DFT results

compound  space group  method  result
nickel sulfide Ni4S  P-421c, #114  r²SCAN  unit cell volume (10 atoms) 109.3 Å³; volume per atom 10.93 Å³
2H-SiC  P63mc  Tersoff (force field)  unit cell volume 40.34 Å³; number of atoms in the cell 4
SiO (silicon monoxide)  P4/nmm, #129  r2SCAN+rVV10  unit cell volume (4 atoms) 42.64 Å³
scheelite lutetium orthovanadate  -  r²SCAN  unit cell volume (24 atoms) 271.5 Å³
Mg3In2Te6  C2  r2SCAN+rVV10  unit cell volume (Z = 2) 760.8 Å³; volume per atom 34.58 Å³
Li9Ge2B  P6/mmm, #191  r²SCAN  unit cell volume 164.2 Å³; number of formula units Z 1
Ru3Te2  R32  mBEEF  unit cell volume (hexagonal axes) 285.1 Å³; number of atoms in the cell 15; volume per atom 19.01 Å³
Ti4IrPd3 intermetallic  P4/mmm, #123  PBEsol  unit cell volume (Z = 1) 121.1 Å³
Ti2FeCo3GaGe  R3m  r²SCAN  unit cell volume (hexagonal axes) 294.2 Å³; number of formula units Z 3; volume per atom 12.26 Å³
R-Nb2O5  C2/m  PBEsol  unit cell volume (14 atoms) 194.1 Å³
Sc4RhCu2In intermetallic  R-3m, #166  PET-OMat-S (machine-learned potential)  unit cell volume (hexagonal axes, 24 atoms) 445.0 Å³
molybdenum iron silicide MoFeSi  Pnma, #62  r²SCAN  unit cell volume 156.6 Å³; number of atoms in the cell 12